Computed values

r2SCAN gives Hf3ZrO8 (space group I-42m) a volume of the conventional unit cell (24 atoms) of 267.6 Å³ and a volume per atom of 11.15 Å³.
PBE predicts that zincblende indium(III) phosphide has a unit-cell volume (Z = 4) of 214.6 Å³.
PBEsol gives rocksalt titanium mononitride (space group Fm-3m) a unit-cell volume (8 atoms) of 74.64 Å³ and a volume per atom of 9.329 Å³.
r2SCAN predicts that hexagonal Laves phase MgIr2 has a unit cell volume of 193.9 Å³ and a number of formula units Z of 4.
r2SCAN predicts that Ni5CuP (space group P4/mmm) has a conventional cell volume of 77.42 Å³ and a number of formula units Z of 1.
PBEsol predicts that Hg6SSe2Te3 (space group Pm) has a unit cell volume of 370.8 Å³ and a number of atoms in the cell of 12.
r2SCAN predicts that YPd3Al2 (space group P63/mmc) has a volume of the unit cell of 206.0 Å³ and a number of atoms in the cell of 12.
PBE predicts that Ba3P3O10Cl (space group Pca21) has a conventional cell volume of 1178 Å³, a number of formula units Z of 4 and a volume per atom of 17.32 Å³.
PET-OMat-S (machine-learned potential) gives B4N3P (space group Amm2) a conventional cell volume (Z = 2) of 118.0 Å³.
r2SCAN predicts that NaLi4CuAs2 (space group P63mc) has a cell volume of 253.8 Å³ and a number of formula units Z of 2.
r2SCAN+U predicts that La4CuNiO8 (space group C2/m) has a conventional cell volume of 379.4 Å³ and a number of atoms in the cell of 28.
r2SCAN+U predicts that ThTiO4 (space group I41/amd) has a cell volume V of 358.3 Å³ and a number of formula units Z of 4.